| formula | space group | case | theory | energy relative to the unstrained structure [meV/atom] | longitudinal stress in uniaxial tension (+) or compression (−) [GPa] |
|---|---|---|---|---|---|
| Cu3Pt | Pmm2 | -1% uniaxial strain along [010] | PET-OMat-S (machine-learned potential) | 0.825 | -2.038 |